Calculated properties

With r2SCAN with spin–orbit coupling, we obtain for LaKSiO4 [Pnma] a valence spin splitting of 0.00 meV, a valence spin splitting coefficient α of 0.00 eV Å, a conduction spin splitting of 0.00 meV and a conduction spin splitting coefficient α of 0.00 eV Å.
Calculations on YSeO3F [P2_1/m] with DFT (r2SCAN) (remark: without LO-TO splitting) yield a top optical phonon of 866 cm-1.
With DFT (r2SCAN), we obtain for Fe5MnZr6 [Immm] an elastic constant (C11) of 156 GPa, an elastic constant (C12) of 68.9 GPa, an elastic constant (C13) of 86.1 GPa, an elastic constant (C22) of 176 GPa, an elastic constant (C23) of 61.0 GPa and an elastic constant (C33) of 149 GPa.
With DFT (r2SCAN), we obtain for GaTi2ScC [P4/mmm] an interband ε2 (3 eV) of 18 and an interband ε2 (5 eV) of 11.
Calculations on SnGa2SrO6 [R-3] with DFT (r2SCAN) yield a field gradient Vzz (Sr) of -11.8 ×10²¹ V/m², a field gradient's asymmetry (Sr) of 0.00, a quadrupole coupling size (Sr) of 86.8 MHz, a highest NQR line (Sr) of 14.5 MHz, a field gradient Vzz (Ga) of 4.44 ×10²¹ V/m² and a field gradient's asymmetry (Ga) of 0.00.
Calculations on RhHgCsCl6 [P312] with r2SCAN+rVV10 yield an electron mass (in the ab plane) of 7.3 m_e and an electron mass (along c) of 8.8 m_e.
Calculations on yttrium chromate(V) [I4_1/amd] with PBE+U yield a spin moment of Cr of 0.81 μB.
With r2SCAN+rVV10, we obtain for Rb2GeTeSeS [C2/m] an electrons per atom (filled shells, Rb 4p) of 6.0, a band centre from the valence band top (filled shells, Rb 4p) of -10.64 eV, an electrons per atom (filled shells, Ge 4s) of 1.3, a band centre from the valence band top (filled shells, Ge 4s) of -9.45 eV, an electrons per atom (filled shells, Ge 4p) of 2.3 and an electrons per atom (filled shells, Te 5s) of 1.8.
With r2SCAN+rVV10, we obtain for NiBa2As3 [Fmmm] an interband ε2 (0.5 eV) of 31, an interband ε2 (0.75 eV) of 23, an interband ε2 (1 eV) of 15, an interband ε2 (1.25 eV) of 9.7, an interband ε2 (1.5 eV) of 11 and an interband ε2 (2 eV) of 13.
Calculations on ordered Hg0.125Cd0.875Te [F-43m] with r2SCAN+rVV10 yield a rms displacement along one axis at 298 K (Hg) of 0.193 Å, a rms displacement along one axis at 298 K (Cd) of 0.163 Å and a rms displacement along one axis at 298 K (Te) of 0.142 Å.
With DFT (r2SCAN), we obtain for Fe3Cr [Cmmm] an interband ε2 (3 eV) of 22 and an interband ε2 (5 eV) of 6.8.
With r2SCAN with HSE06 band edges, we obtain for a Sr-on-Mg antisite in MgSrB2O5 [P2_1/c] (at the chemical potential limit most favorable to the defect) (remark: further charges may be stable) a formation energy with Fermi level at valence band top (charge 0) of 1.99 eV, a formation energy with Fermi level at valence band top (charge -1) of 8.12 eV and a formation energy with Fermi level at valence band top (charge -2) of 14.14 eV.
Calculations on the (11-20) surface of Sc3NiAl3Ge2 [P-62m] (no spin) with DFT (r2SCAN) yield a surface energy of 1.35 J/m2.
With DFT (r2SCAN), we obtain for Th4PS3 [Pm-3m] a shear modulus of 45 GPa and a Young's modulus of 121 GPa.
Calculations on V on Sn's site in Ag2MgSnS4 [P-42m] (in the growth that favours it most) with r2SCAN with HSE06 band edges yield a formation energy with Fermi level at valence band top (charge +1) of 0.02 eV, a formation energy with Fermi level at valence band top (charge 0) of 0.66 eV and a formation energy with Fermi level at valence band top (charge -1) of 2.06 eV.
With DFT (r2SCAN), we obtain for RbCl2F7 [P-1] an energy of formation of -1.19 eV/atom.